Calculated properties

Calculations on AlP (001) (P42/mnm) (thickness t = 3.9 Å) with HSE06 hybrid DFT yield a surface ionisation energy of 6.47 eV.

With HSE06 hybrid DFT, we obtain for Ti2Pt2AlSb (001) (I-42d) (top layer a half layer of Pt, then Ti2AlSb, from the bulk band edges) a surface ionisation energy of 4.88 eV.

Calculations on a two-dimensional crystal of Hf2SnS5Se (Cm) (2 ML) with HISS (remark: doubtful) yield a surface ionisation energy of 7.27 eV.

Calculations on Mg5Se4S (105) (Immm) (top layer Mg5Se4S, then Mg5Se4S, from the bulk band edges) with HSE06 hybrid DFT yield a surface ionisation energy of 5.47 eV.

With r²SCAN+rVV10, we obtain for the (0001) surface of (As2)(S6)2(As4O6)2 (R-3m) a surface ionisation energy of 6.14 eV.

Calculations on the (210) surface of BaAl2Te4 (P4/nbm) (ending in BaTe (out of BaAl2Te2) over Te, Al2Te (out of BaAl2Te2) and Te, from the bulk band edges) with r²SCAN+rVV10 yield a surface ionisation energy of 4.53 eV.

Calculations on Y2HfO5 (110) (Cmcm) (top layer 2 O, then O, from the bulk band edges) with r2SCAN meta-GGA yield a surface ionisation energy of 6.13 eV.

With r²SCAN+rVV10, we obtain for the (11-20) surface of CdHgTe2 (P3m1) (11.5 Å film) a surface ionisation energy of 5.36 eV.

Calculations on MgB2S4O16 (11-1) (C2/c) (top layer O, then O, O, S and MgO, from the bulk band edges) with HSE06 hybrid DFT yield a surface ionisation energy of 10.86 eV.

With r²SCAN+rVV10, we obtain for the (100) surface of Tb2MnVO8 (I-4m2) (remark: 4f levels left out) a surface ionisation energy of 6.23 eV.

Calculations on KScMo2O8 (10-10) (P-3m1) (top layer O (out of MoO2), then MoO (out of MoO2) and 2 O, from the bulk band edges) with HSE06 hybrid DFT yield a surface ionisation energy of 10.24 eV.

Calculations on a slab cut parallel to the (010) plane of CaInBr3 (~14 Å thick) with DFT-LDA yield an ionisation energy of 5.88 eV.

With HSE06 hybrid DFT, we obtain for the (001) surface of Cr2P5O16 (P2/c) (ending in O over O and P, from the bulk band edges) a surface ionisation energy of 9.05 eV.

With r2SCAN meta-GGA, we obtain for the (11-1) surface of AgSCN (C2/c) (ending in S over AgC, from the bulk band edges) a surface ionisation energy of 5.75 eV.

Calculations on W(PO4)F (110) (C2/c) (top layer a half layer of W, then F, from the bulk band edges) with HSE06 hybrid DFT yield a surface ionisation energy of 6.59 eV.

Calculations on Sr3Zr2O7 (001) (I4/mmm) (top layer O, then Sr, from the bulk band edges) with HSE06 hybrid DFT yield a surface ionisation energy of 5.16 eV.

Calculations on the (100) surface of CaAl2Se4 (I422) (3.7 Å film) with SCAN yield a surface ionisation energy of 6.20 eV.

Calculations on CsBiF6 (11-20) (R-3) with r2SCAN meta-GGA yield a surface ionisation energy of 10.03 eV.

Calculations on the (001) surface of breyite (CaSiO3) (P-1) with r2SCAN meta-GGA yield a surface ionisation energy of 6.59 eV.

Calculations on NiGaO3 (100) (R-3) (thickness t = 8.2 Å) with HSE06 hybrid DFT yield a surface ionisation energy of 8.61 eV.

Calculations on K2BaSnTe4 (100) (I-42m) with r²SCAN+rVV10 yield a surface ionisation energy of 5.43 eV.

Calculations on a two-dimensional crystal of Hf2S3Te with HISS yield an ionisation energy of 5.69 eV.

Calculations on the (10-10) surface of Cs2LiCrBr6 (P-3m1) (6.4 Å film) with r2SCAN meta-GGA yield a surface ionisation energy of 5.85 eV.

Calculations on AlGeO3 (10-10) (P-31m) (thickness t = 12.6 Å) with HSE06 hybrid DFT yield a surface ionisation energy of 7.47 eV.